DFT results

compound  symmetry  theory  result
rutile-type SiO2  -  DFT (PBEsol)  unit cell volume 47.42 Å³; number of formula units Z 2; volume per atom 7.903 Å³
monoclinic In2AlN2Sb  Pm, no. 6  PET-OMat-S (machine-learned potential)  unit cell volume 237.5 Å³; number of formula units Z 2
RhGa3  P42/mnm  DFT-LDA  unit cell volume (Z = 4) 265.9 Å³
hexagonal La2PtAs2  P6_3/mmc, no. 194  PET-OMAD-S (machine-learned potential)  unit cell volume 245.6 Å³; number of formula units Z 2
Ga6AlP4As3  R3m  WC  unit cell volume (hexagonal axes) 907.9 Å³; number of atoms in the cell 42
monoclinic Ta4CO  C2/m, no. 12  SevenNet-0 (machine-learned potential)  unit cell volume (Z = 2) 168.2 Å³
rhombohedral Na3YCl6  R-3, no. 148  DFT (PBE)  unit cell volume (hexagonal axes, 30 atoms) 843.0 Å³; volume per atom 28.10 Å³
monoclinic SnGeSi10  Cm, no. 8  r2SCAN meta-GGA  unit cell volume (24 atoms) 512.2 Å³; volume per atom 21.34 Å³
hexagonal LiSe  P6_3/mmc, no. 194  PET-OMAD-S+D3(BJ) (machine-learned potential)  unit cell volume 139.3 Å³; number of atoms in the cell 8
orthorhombic VSn2MoO8  Imm2, no. 44  DFT (PBEsol)  unit cell volume 273.2 Å³; number of atoms in the cell 24; volume per atom 11.38 Å³
tetragonal BaTi2P2  I4/mmm, no. 139  HSE06 hybrid DFT  unit cell volume 219.3 Å³; number of formula units Z 2
orthorhombic Tl2PdSe2  Pbam, no. 55  optB86b-vdW  unit cell volume (Z = 2) 256.3 Å³; volume per atom 25.63 Å³